Simulation summary

Formula	Symmetry	Theory	Unit cell volume [Å³]	Number of atoms in the cell
SnNi5As2	Immm, #71	r²SCAN+rVV10	212.0	16